{"compound": "Sn₃AsS₆", "space_group": "P2₁/m", "method": "HSE06", "calculated SOC-corrected band gap [eV]": 0.00}
{"compound": "Ba₃BAsS₇", "space_group": "Pnma", "method": "r2SCAN + SOC", "hole-band spin splitting [meV]": 0.00, "k-linear spin-splitting coefficient of the valence band [eV Å]": 0.00, "energy separation of the spin-split conduction bands [meV]": 0.00, "spin-splitting parameter α of the conduction band [eV Å]": 0.00}
{"compound": "Hf3AsN3", "space_group": "P42/mnm", "method": "HSE06", "calculated minimum direct band gap [eV]": 1.04}
{"compound": "LuPoBr", "space_group": "Pmmn", "method": "r2SCAN+rVV10", "hole effective mass along a [m_e]": 0.17, "b-axis hole mass mh,b [m_e]": 0.47, "hole effective mass along the c axis [m_e]": 8.2}
{"compound": "tetragonal spinel NbZnLiO₄", "space_group": "P4₃22", "method": "HSE06", "calculated minimum direct band gap [eV]": 4.73}
{"compound": "MgBa₂P₂", "space_group": "Ibam", "method": "r2SCAN+rVV10", "ΔE_hull [meV/atom]": 0.0, "cohesive energy Ec [eV atom⁻¹]": 3.89, "ρ [g cm⁻³]": 4.04}
{"compound": "Zn5Ga4Al2", "space_group": "C2/m", "method": "r2SCAN", "elastic tensor component C44 [GPa]": 29.6, "elastic tensor component C55 [GPa]": 17.3, "elastic tensor component C66 [GPa]": 28.4, "elastic tensor component C15 [GPa]": -1.7, "elastic tensor component C25 [GPa]": 0.3, "elastic tensor component C35 [GPa]": -2.5}
{"compound": "TlHSO4", "space_group": "P21/m", "method": "HSE06", "calculated minimum direct band gap [eV]": 5.93, "calculated SOC-corrected band gap [eV]": 5.61, "calculated direct band gap with SOC [eV]": 5.68}
{"compound": "SnIn₃Rh₃", "space_group": "R3̄m", "method": "r2SCAN", "L* value": 76, "color coordinate a*": -3, "CIE b*": 10, "C*": 11}
{"compound": "Sn₆NiTm₂", "space_group": "Cmmm", "method": "r2SCAN", "electron–phonon mass-enhancement parameter λ": 0.31, "share of the total EPC constant due to the three lowest-frequency phonon branches [%]": 14, "SC transition temperature with 4f magnetism ignored [K]": 0.00, "anisotropic superconducting Tc neglecting 4f magnetic moments [K]": 0.00, "Sommerfeld constant γ including the electron-phonon factor (1 + λ) [mJ/(K² mol of formula units)]": 8.4, "total DOS at the Fermi level (both spins) [per eV per atom]": 0.30}
{"compound": "cubic GeTe(100)/hexagonal SrAgP(101̄4) heterointerface, coincidence cell 3", "method": "r2SCAN+rVV10 with HSE06 band edges", "valence band offset (film relative to the substrate) [eV]": -0.363, "conduction band offset (film relative to the substrate) [eV]": -1.02}
{"compound": "MnAg₄Cl₇", "space_group": "P1", "method": "r2SCAN+U", "⟨q_Bader⟩(Ag) [e]": 0.70, "⟨q_Bader⟩(Mn) [e]": 1.47, "⟨q_Bader⟩(Cl) [e]": -0.61}
{"compound": "Al₄BaS₇", "space_group": "Pmn2₁", "method": "r2SCAN", "ΔE_hull [meV/atom]": 0.0, "cohesive energy Ec [eV atom⁻¹]": 4.62, "ρ [g cm⁻³]": 2.82}
{"compound": "AlInTe₃", "space_group": "Cc", "system": "point defect V_Te, lattice site 4a (0.39 0.43 0.65), growth environment most favourable for its incorporation", "method": "r2SCAN+rVV10 with HSE06 band edges", "remark": "further charges may be stable", "midgap formation energy [eV]": 1.07}
{"compound": "C₈H₆ClI", "space_group": "P1", "method": "HSE06", "calculated band gap Eg [eV]": 3.59}
{"compound": "LiCuGa2Se2S2", "space_group": "C2", "method": "HSE06", "calculated band gap Eg [eV]": 2.54}
{"compound": "HfMn3Pt12", "space_group": "P4/mmm", "system": "neutral Pt vacancy (site 4 of 5), 32-atom cell, from the pure elements", "method": "r2SCAN", "formation enthalpy [eV]": 1.72}
{"compound": "RhMn₂Ti₃", "space_group": "P4/mmm", "method": "r2SCAN", "Mn magnetic moment [μB]": 1.09, "Rh magnetic moment [μB]": 0.04}
{"compound": "Bi₁₃O₂₀", "space_group": "I23", "method": "r2SCAN", "average Bi vibrational frequency ωav [cm^-1]": 103, "average O vibrational frequency ωav [cm^-1]": 343}
{"compound": "SnAg₂TeO₆", "space_group": "C2/m", "method": "r2SCAN", "mean atomic volume [A^3/atom]": 12.0}
{"compound": "PbY₃B", "space_group": "Pm3̄m", "method": "PET-OMat-S (machine-learned potential)", "lowest zone-centre optic mode frequency (negative when imaginary) [cm^-1]": 72.42}
{"compound": "CaZn₂P₂O₈", "space_group": "P1̄", "method": "r2SCAN", "electron effective mass [m_e]": 0.54}
{"compound": "SrGe2O3S2", "space_group": "P21/c", "method": "r2SCAN", "dNN(Ge–O) [Å]": 1.77, "dNN(Ge–S) [Å]": 2.11, "dNN(Sr–O) [Å]": 2.68}
{"compound": "WTaB₂", "space_group": "I4̄m2", "system": "spin-orbit: if heavy", "method": "Eliashberg theory (on r2SCAN's linear response, with PBEsol's spin-orbit correction)", "intrinsic coherence length ξ0 (r²SCAN, SOC-corrected where applicable) [nm]": 790, "r2SCAN λ⟨ω²⟩ with spin-orbit correction where applied [meV²]": 674}